Simulation summary

Calculations on the ordered Mg₀.₂₅Hg₀.₇₅Te (11-20) surface (space group R3m, No. 160) (9.2 Å thick layer) with PBEsol yield a computed electronic band gap of 0.94 eV. Calculations on GaTi₄O₂S (space group P-6m2, No. 187) with AM05 yield a cell volume per atom of 12.1 Å³ per atom. With r2SCAN+rVV10, we obtain for Ag₃NaCl₆ (space group Cmmm, No. 65) a mean Bader charge on sodium atoms of 0.90 e, a mean Bader charge on silver atoms of 0.76 e and a mean Bader charge on chlorine atoms of -0.53 e. Calculations on karrooite (magnesium dititanate) (space group Cmcm, No. 63) with r²SCAN yield an E above hull of 0.0 meV per atom, a cohesive energy per atom of 6.44 eV per atom and a ρ of 3.66 g/cm³. Experimentally, MgTi2O5 (Cmcm) has a density of 3.58 g/cm³. With r²SCAN, we obtain for Mn2PtAl (space group I-4m2) a logarithmic volume derivative of the magnetic moment of 0.71 and a bulk modulus B of 134 GPa. With r²SCAN, we obtain for Cr₄NiLiSe₈ (space group F-43m, No. 216) a Ni local moment of -1.30 Bohr magnetons and a Cr local moment of 2.83 Bohr magnetons. Calculations on W3Mo (space group Fm-3m) with PBEsol + SOC yield an electron–phonon coupling constant λ of 0.28, a percentage of the electron-phonon coupling constant λ from the three lowest branches of 25 %, a critical temperature for superconductivity of 0.00 K, an anisotropic superconducting transition temperature of 0.00 K, an electronic specific heat coefficient γ including electron-phonon enhancement of 4.9 mJ/(K² mol of formula units) and a spin-summed Fermi-level DOS of 0.41 per eV per atom. With r²SCAN, we obtain for Co₂Mo₅Sc₄Li₂Na (space group P4/mmm, No. 123) (remark: the magnetic order is undecided) a magnetic moment of 0.05 μ_B/atom. Calculations on Pt₂B (space group Fm-3m, No. 225) with r²SCAN yield a real part of the dielectric function at 633 nm of -2.4 and an imaginary relative permittivity (2nk) at 633 nm of 18. With r²SCAN, we obtain for Zr2CO (space group R-3m) a ħω_p of 5.83 eV, an RMS Fermi velocity of 7.93 ×10⁵ m/s, an interconnect figure of merit ρλ of 12.4 ×10⁻¹⁶ Ω m², a minimum plasma frequency of 3.51 eV, a largest principal plasma frequency of 6.69 eV and a resistivity scaling figure of merit ρλ for the best axis of 9.60 ×10⁻¹⁶ Ω m². With HSE06 + SOC, we obtain for holes in AgSc(CO3)2 (space group C2/c) (remark: The holes are so heavy that they may hop rather than move in bands, which the calculation assumes) a S (600 K, doping 1e+18 cm⁻³) of 822 μV/K, a S (600 K, doping 1e+19 cm⁻³) of 623 μV/K, a S (600 K, doping 1e+20 cm⁻³) of 425 μV/K and a S (600 K, doping 1e+21 cm⁻³) of 224 μV/K. Calculations on ordered Cs₀.₄Rb₀.₆F (space group C2/m, No. 12) with r²SCAN yield an E above hull of 34 meV per atom, a cohesive energy per atom of 3.63 eV per atom and a ρ of 4.16 g/cm³. With HSE06, we obtain for an In-for-Ga substitution adjacent to a Ga-site vacancy in hexagonal gallium nitride (remark: In_Ga–v_Ga can rearrange into a lower defect) a binding energy E_b for In(Ga)[0] + V(Ga)[0] -> (In(Ga)-V(Ga))[0] (> 0 is attractive) of 0.01 eV, a binding energy E_b for In(Ga)[0] + V(Ga)[-] -> (In(Ga)-V(Ga))[-] (> 0 is attractive) of 0.07 eV, a binding energy E_b for In(Ga)[0] + V(Ga)[2-] -> (In(Ga)-V(Ga))[2-] (> 0 is attractive) of 0.05 eV and a binding energy E_b for In(Ga)[0] + V(Ga)[3-] -> (In(Ga)-V(Ga))[3-] (> 0 is attractive) of 0.03 eV. Calculations on TiCl3 (space group P31) with r2SCAN+U+rVV10 yield a magnetic moment of 0.00 μ_B/atom. With r2SCAN+U, we obtain for V₂Ga₄O₉ (space group P-3c1, No. 165) a number of electrons in occupied 2p states per O atom of 5.0 and a band center ε_2p − E_VBM of occupied O states of -4.33 eV. With r²SCAN, we obtain for BaHf₄P₆O₂₄ (space group R-3, No. 148) a second-order elastic constant C11 of 103 GPa, a second-order elastic constant C12 of 12.6 GPa, a second-order elastic constant C13 of 55.8 GPa, a second-order elastic constant C33 of 162 GPa, a second-order elastic constant C44 of 73.0 GPa and a second-order elastic constant C14 of -14.6 GPa.